formula; theory; conduction band discontinuity ΔEc (positive if higher in the second layer) [eV]; valence band discontinuity ΔEv (positive if higher in the first layer) [eV]; calculated Eg(first layer) [eV]; calculated Eg(second layer) [eV]
In0.5625Ga0.4375P0.25Sb0.75/GaSb on a (001) GaSb substrate; HSE06+SOC; 0.290; -0.065; 0.365; 0.589